{"compound": "triclinic C14H16N2O8Zn", "space_group": "P-1", "method": "r2SCAN+rVV10", "electrons per atom (filled shells, N 2p)": 2.4, "band centre from the valence band top (filled shells, N 2p) [eV]": -6.96, "electrons per atom (filled shells, H 1s)": 0.6, "band centre from the valence band top (filled shells, H 1s) [eV]": -6.25, "electrons per atom (filled shells, Zn 3d)": 10, "band centre from the valence band top (filled shells, Zn 3d) [eV]": -4.16}
{"compound": "orthorhombic LaZr4N6", "space_group": "Cmcm", "method": "r2SCAN meta-GGA", "reflectance (450 nm) [%]": 30, "reflectance (550 nm) [%]": 22, "reflectance (633 nm) [%]": 17, "reflectance (650 nm) [%]": 16}
{"compound": "amorphous zinc tin indium oxide (Zn0.6Sn0.3In0.1O1.35)", "method": "r2SCAN meta-GGA", "remark": "a learned potential made the glass", "static dielectric constant": 13.544}
{"compound": "CrTi(PO4)3", "space_group": "P1", "method": "r2SCAN+U", "energy above hull [meV/atom]": 78, "density [g/cm³]": 2.93}
{"compound": "monoclinic Np2SnCl8", "space_group": "C2/m", "method": "r2SCAN+rVV10 shifted to the HSE06 gap", "refractive index at 589 nm (at 40° from c)": 1.94, "refractive index at 589 nm (at 38° from a)": 2.09, "refractive index at 589 nm (along b)": 2.13}
{"compound": "rhombohedral AgPF6", "space_group": "R-3", "method": "r2SCAN meta-GGA", "mean electron mass [electron masses]": 0.65}
{"compound": "CoSn(10-10) [P6/mmm] on a ZrS2(0001) [P-3m1] substrate", "method": "r2SCAN+rVV10", "shortest distance across [Å]": 2.17, "interface dipole [eV]": -0.98}
{"compound": "tetragonal CaMnNiAs2", "space_group": "I-4m2", "method": "r2SCAN meta-GGA", "energy of formation [eV per atom]": -0.72}
{"compound": "trigonal Pb5CdSe3Te3", "space_group": "P3m1", "system": "on the lattice of Pb5ZnSe3Te3", "method": "HSE06 hybrid DFT", "mean distance to the nearest neighbour [Å]": 3.091, "mean distance from the Cd site to its 6 nearest neighbours [Å]": 2.993}
{"compound": "HfSi2(010) [Cmcm] on an AlN(11-20) [P63mc] substrate", "method": "r2SCAN+rVV10", "shortest distance across [Å]": 2.14}
{"compound": "trigonal SrMn2F6", "space_group": "P-31m", "method": "r2SCAN+U", "bulk modulus [GPa]": 66}
{"compound": "hexagonal Ti4AuSiN2", "space_group": "P-6m2", "method": "r2SCAN meta-GGA", "elastic constant (C11) [GPa]": 295, "elastic constant (C12) [GPa]": 121, "elastic constant (C13) [GPa]": 140, "elastic constant (C33) [GPa]": 341, "elastic constant (C44) [GPa]": 105}
{"compound": "defect chalcopyrite ZnGa2S4", "space_group": "I-4", "system": "antisite zinc on the gallium sublattice, site 2b at 0 0 0.5", "method": "r2SCAN with HSE06 band edges", "remark": "further charges may be stable", "unpaired electrons (charge 0)": 1, "unpaired electrons (charge -1)": 0.00}
{"compound": "MoCo4Pt", "space_group": "F-43m", "system": "+3% biaxial strain in the (001) plane, other dimensions held", "method": "r2SCAN meta-GGA", "remark": "doubtful", "theoretical band gap [eV]": 0.00}
{"compound": "La2O(CN2)2", "space_group": "C2/c", "method": "r2SCAN meta-GGA", "highest phonon frequency [cm-1]": 2119, "highest longitudinal phonon frequency at gamma [cm-1]": 2119, "mean phonon frequency [cm-1]": 504, "Debye temperature of the mean phonon frequency [K]": 966, "widest phonon gap [cm-1]": 719, "zero point energy [meV/atom]": 93.7}
{"compound": "hexagonal TaV", "space_group": "P63/mmc", "method": "r2SCAN meta-GGA", "colour CIELAB (L*)": 83, "colour CIELAB (a*)": -1, "colour CIELAB (b*)": -1, "colour CIELAB (C*)": 1}